DFT results

We ran DFT-HSE06 on silver manganese phosphate (P-1) and found that its largest magnitude of the magnetisation integrated over one Mn-centred atomic sphere is 4.20 Bohr magnetons. When MgCd3Br8 (R-3m) is calculated with r²SCAN+rVV10, the electron density-of-states effective mass is 0.31 m0, the effective density of states in the conduction band at 300 K is 4.2e+18 cm^-3, the E_CB2 − E_CB1 is 0.32 eV, the mh* is 2.7 m0, the hole density-of-states effective mass is 11 m0 and the effective density of states in the valence band at 300 K is 9.6e+20 cm^-3. We ran DFT-r2SCAN on Mg2Mn3AlS8 (C2/m) and found that its net magnetic moment μ is 0.3 μB/atom. We ran DFT-r2SCAN on SmSF (P4/nmm) (at 300 K) and found that its median free path ℓ of the phonons that carry heat is 26 nm, its median group velocity of heat-carrying phonons is 2.8 km/s and its median τph (heat carriers) is 8.8 ps. When carbon substituting for oxygen adjacent to calcium substituting for hafnium (C_O–Ca_Hf) in monoclinic hafnium oxide (P21/c) is calculated with PBE0, the binding energy of the complex ((C_O-Ca_Hf)^{+2} from C_O^{+4} + Ca_Hf^{-2}, positive means attraction) is 2.58 eV, the binding energy of the complex ((C_O-Ca_Hf)^{0} from C_O^{+2} + Ca_Hf^{-2}, positive means attraction) is 1.69 eV, the binding energy of the complex ((C_O-Ca_Hf)^{-1} from C_O^{+1} + Ca_Hf^{-2}, positive means attraction) is 1.02 eV, the binding energy of the complex ((C_O-Ca_Hf)^{-3} from C_O^{-1} + Ca_Hf^{-2}, positive means attraction) is -0.54 eV and the binding energy of the complex ((C_O-Ca_Hf)^{-4} from C_O^{-2} + Ca_Hf^{-2}, positive means attraction) is -1.66 eV. When SrPb3OSe3 (P4/mmm) is calculated with r²SCAN+rVV10, the V/N is 27 Å3/atom. We ran derived from the RPA on the spins' coupling (on r²SCAN+U's orbitals) on Na2CrF4 (P21/c) (remark: too small to rank the orders) and found that its energy gain of the best antiparallel spin arrangement over parallel alignment in the random phase approximation is 0.0 meV per magnetic atom. When lead carbonate (Pmmn) (on the lattice of BaCO3) is calculated with DFT-r2SCAN (remark: doubtful), the harmonic mean of the directional hole effective masses is 2.768 m0. When a-Ge7Sb18Te75 (at.%) is calculated with r²SCAN+rVV10 (remark: a learned potential made the glass), the density is 5.756 g/cm^3, the E-modulus is 19.926 GPa, the average coordination number Z is 2.493, the mean bond length is 2.830 angstrom and the formation energy is 0.048 eV/atom. We ran r²SCAN+SOC on conduction electrons in Sr2MgBiSb (Cmc21) (remark: The undoped crystal's own electrons and holes change the coefficient by 10 μV/K or more up to 10¹⁸ per cm³ at 900 K, and the second set's often at heavier doping and lower temperature too. Those values hang on the gap, and on giving electrons and holes the same relaxation time. r2SCAN usually makes a gap too narrow. HSE06 gives these bands a gap of 0.88 eV) and found that its maximum S²σ/τ at 300 K for abs(S) ≥ 100 μV/K is 3.7 ×10¹⁰ W/(m K² s), its maximum S²σ/τ at 600 K for abs(S) ≥ 100 μV/K is 9.9 ×10¹⁰ W/(m K² s) and its maximum S²σ/τ at 900 K for abs(S) ≥ 100 μV/K is 22 ×10¹⁰ W/(m K² s). We ran DFT-r2SCAN on RuAgSn4 (I4/mcm) and found that its wavelength of the dip in reflectivity is 690 nm and its reflectivity at the bottom of the spectral dip is 52 %. When SnP2O3Cl8 (P-1) is calculated with r²SCAN+rVV10, the O 2p orbital occupancy per atom is 5.0, the band center ε_2p − E_VBM of occupied O states is -3.49 eV, the Cl 3p orbital occupancy per atom is 5.3 and the band center ε_3p − E_VBM of occupied Cl states is -1.99 eV.